First-principles data

| Crystal | Space group | Case | Functional | Result |
|---|---|---|---|---|
| Ba6SeS5 | C2/m | at 600 K | r2SCAN+rVV10 | cubic forces at classical thermal displacements percent of harmonic 28; four phonon percent of heat carrying phonons scattering 14 |
| MnIn<sub>2</sub>Se<sub>2</sub>S<sub>2</sub> | C2 | at 300 K | r2SCAN+rVV10 | cubic forces at classical thermal displacements percent of harmonic 21; four phonon percent of heat carrying phonons scattering 12; tunnelling percent of conductivity 1 |
| GaPO<sub>3</sub>S | P1 | at 300 K | DFT-r2SCAN | cubic forces at classical thermal displacements percent of harmonic 14 |
| Ba<sub>2</sub>SrSc<sub>2</sub>O<sub>6</sub> | I4/mmm | at 300 K | DFT-r2SCAN | cubic forces at classical thermal displacements percent of harmonic 15; four phonon percent of heat carrying phonons scattering 8; tunnelling percent of conductivity 8 |
| hexagonal FeInO3 | P63/mmc | at 600 K | r2SCAN+U | cubic forces at classical thermal displacements percent of harmonic 22; four phonon percent of heat carrying phonons scattering 7; tunnelling percent of conductivity 5 |
| MgIn<sub>2</sub>TiO<sub>6</sub> | R3 | at 600 K | DFT-r2SCAN | cubic forces at classical thermal displacements percent of harmonic 22; four phonon percent of heat carrying phonons scattering 9; tunnelling percent of conductivity 16 |
| HfZrO<sub>4</sub> | I4<sub>1</sub>md | at 300 K | DFT-r2SCAN | cubic forces at classical thermal displacements percent of harmonic 14; four phonon percent of heat carrying phonons scattering 6; tunnelling percent of conductivity 4 |
| InS | C2/m | at 300 K | r2SCAN+rVV10 | cubic forces at classical thermal displacements percent of harmonic 18; four phonon percent of heat carrying phonons scattering 11; tunnelling percent of conductivity 1 |
| CuInSe<sub>2</sub> | P3m1 | at 300 K | r2SCAN+rVV10 | cubic forces at classical thermal displacements percent of harmonic 24; four phonon percent of heat carrying phonons scattering 23; tunnelling percent of conductivity 2 |
| La<sub>3</sub>CuGeSe<sub>7</sub> | P6<sub>3</sub> | at 300 K | r2SCAN+rVV10 | cubic forces at classical thermal displacements percent of harmonic 18; four phonon percent of heat carrying phonons scattering 5; tunnelling percent of conductivity 10 |
| NaPr(SeO4)2 | P-1 | at 300 K | DFT-r2SCAN | cubic forces at classical thermal displacements percent of harmonic 15; tunnelling percent of conductivity 31 |
| MgAl2Te4 | I-4 | at 300 K | r2SCAN+rVV10 | cubic forces at classical thermal displacements percent of harmonic 19; four phonon percent of heat carrying phonons scattering 9; tunnelling percent of conductivity 1 |